Computed values

TlAsF₆ (R3̄) by r²SCAN => computed band gap 5.45 eV
Tl₂TiBr₆ (C2/m), on the lattice of Tl2ZrBr6 by M05-2X => computed band gap 5.38 eV
Rb2PdAs2 (Cmcm) by HSE06 (remark: doubtful: the k-points may have missed a band edge, or a crossing of bands) => computed band gap 1.68 eV
NiPd₅Ga₂ (Pbam) by r²SCAN => computed band gap 0.00 eV
TaWNb2C4 (P3m1) by AM05 => computed band gap 0.00 eV
CaMgCd₂Te₄ (Pmn2₁) by HSE06 => computed band gap 2.36 eV
Pb₃CdSSe₃ (Imm2), +2% uniaxial strain along [100] by M06-SX => computed band gap 1.52 eV
BaSrAl₂Ga₂O₈ (P3̄) by HSE06 => computed band gap 5.41 eV
ZrTi2Te6 (P-31m) by HSE06 => computed band gap 0.00 eV
ZnGa₂STe₂Se (P1), +0.8% biaxial strain in the (100) plane by rev-vdW-DF2 => computed band gap 0.74 eV
Sr₃Ta₂TiO₉ (P3̄m1) by TM => computed band gap 0.00 eV
Nb₂Te₂Se (C2/m) by HSE06 => computed band gap 0.00 eV
scheelite-type YVO₄ by LDA => computed band gap 2.83 eV [experimental value: YVO4 (I41/amd): band gap 3.5 eV]
F (Fmmm), at 6 GPa by HSE06+D3 => computed band gap 5.27 eV
Mg₂Zn₂Se₃Te (Pm) by HSE06 => computed band gap 2.41 eV
Pt₂AgAu (P4mm) by HSE06 => computed band gap 0.00 eV
Zn₂SiO₄ (Imma) by HISS => computed band gap 5.16 eV [experimental value: Zn2SiO4 (willemite, R-3): band gap 5.4 eV]
CuGePO (R3m) by HSE06 => computed band gap 1.70 eV
Hf₄MnIn₃ (P4/mmm) by r²SCAN => computed band gap 0.00 eV
HfTiSnS₆ (R3̄) by vdW-DF-C09 => computed band gap 0.20 eV
Hg(HF₂)₂ (Fddd) by HSE06 => computed band gap 4.76 eV
Si₂CGe (Cmm2), +1% uniaxial strain along [001] by AM05 => computed band gap 0.00 eV
Cs₂Na₂PoTe (Imma) by B1WC => computed band gap 2.48 eV
TaCoRh (C2/m), -1.5% biaxial strain in the (001) plane by PBEsol => computed band gap 0.00 eV
Ta₆Mo₅Zn (Immm) by r²SCAN => computed band gap 0.00 eV
ScInPbBr6 (P312) by DSH => computed band gap 4.26 eV
MgZn3Se4 (Cm) by r²SCAN+D4 => computed band gap 2.05 eV
In₄Al₂P₅As (P3m1), -1.6% biaxial strain in the (0001) plane by HSEsol => computed band gap 1.46 eV
La2NiZn (Amm2), +3% biaxial strain in the (001) plane by MS0 => computed band gap 0.00 eV
C₁₃H₂₃ClO (P2₁) by HSE06 => computed band gap 6.26 eV
BaLaFeRuO₆ (P4̄2₁m) by PBEsol => computed band gap 0.00 eV
CaCoZn₃ (Cmcm) by r²SCAN => computed band gap 0.00 eV